Li5SbS4 (space group R-3m, rhombohedral)
functional: r²SCAN
net spin moment: 0.00 μ_B/atom

népouite (Ni3Si2O5(OH)4) (space group P31m, trigonal)
functional: r2SCAN+U+rVV10
remark: the magnetic order is undecided
net spin moment: 0.33 μ_B/atom

Tl4(OCN)Cl3 (space group R3m, rhombohedral)
functional: r²SCAN
net spin moment: 0.00 μ_B/atom

ZnSnS2 (space group Pnma)
functional: r²SCAN
net spin moment: 0.00 μ_B/atom

Ni2O2F (space group C2/m, monoclinic)
functional: r²SCAN
remark: the magnetic order is undecided
net spin moment: 0.40 μ_B/atom

alarsite (AlAsO4)
functional: r2SCAN+rVV10
net spin moment: 0.00 μ_B/atom

zircon-type TmVO4
functional: r²SCAN
remark: 4f moments left out
net spin moment: 0.00 μ_B/atom

TlSb (space group Fm-3m)
functional: r²SCAN
net spin moment: 0.00 μ_B/atom

Cs2OsI6 (space group I4/mmm, tetragonal)
functional: r²SCAN
net spin moment: 0.00 μ_B/atom

TlHgF3 (space group R3m, rhombohedral)
functional: r²SCAN
net spin moment: 0.00 μ_B/atom

Tl2Mn4O9 (space group C2/m)
functional: r²SCAN
net spin moment: 0.80 μ_B/atom

SrGa2Se4 (space group I422, tetragonal)
functional: r2SCAN+rVV10
net spin moment: 0.00 μ_B/atom

YBr3 (space group R-3, rhombohedral)
functional: HSE06+D3
net spin moment: 0.00 μ_B/atom

YbThNi2Sn (space group Imm2, orthorhombic)
functional: r²SCAN
net spin moment: 0.00 μ_B/atom

CaRe2Si2 (space group I4/mmm, tetragonal)
functional: r2SCAN+rVV10
net spin moment: 0.00 μ_B/atom

Ni(OH)F (space group Pmn21, orthorhombic)
functional: r2SCAN+U
net spin moment: 0.00 μ_B/atom

HfZrCrN3 (space group P3m1), +1.5% uniaxial strain along [1-100]
functional: r²SCAN
net spin moment: 0.00 μ_B/atom

Bi2PoO2 (space group I4/mmm, tetragonal)
functional: r2SCAN+rVV10
net spin moment: 0.00 μ_B/atom

K2Mn3S4 (space group C2/m, monoclinic)
functional: r²SCAN
net spin moment: 0.00 μ_B/atom

CsCuF4 (space group P4/mmm, tetragonal)
functional: r2SCAN+rVV10
net spin moment: 0.00 μ_B/atom

K2YScSe4 (space group R-3m, rhombohedral)
functional: r2SCAN+rVV10
net spin moment: 0.00 μ_B/atom

NiMnFe2O6 (space group R3, rhombohedral)
functional: GGA-PBE
net spin moment: 0.50 μ_B/atom

NbNi2Rh (space group Pmmn, orthorhombic)
functional: r²SCAN
net spin moment: 0.00 μ_B/atom

3R-ZrCl2 (space group R3m)
functional: r2SCAN+D4
net spin moment: 0.00 μ_B/atom

SrTl2 (space group P63/mmc, hexagonal)
functional: r²SCAN
net spin moment: 0.00 μ_B/atom

Ag4PbCu2O8 (space group I4/mmm)
functional: r²SCAN
net spin moment: 0.00 μ_B/atom

Hf2NF2 (space group P-3m1, trigonal)
functional: r2SCAN+rVV10
net spin moment: 0.00 μ_B/atom

delafossite LaCuO2 (space group R-3m)
functional: HSE
net spin moment: 0.00 μ_B/atom

Rh3Sn4 (space group I41/a)
functional: r²SCAN
net spin moment: 0.00 μ_B/atom

PbSe (space group I4/m, tetragonal)
functional: r²SCAN
net spin moment: 0.00 μ_B/atom

Gd2AsCl2 (space group P-3m1, trigonal)
functional: r2SCAN+rVV10
net spin moment: 0.00 μ_B/atom

ordered Ba0.2Sr0.8O (space group R-3m, rhombohedral)
functional: HSEsol
net spin moment: 0.00 μ_B/atom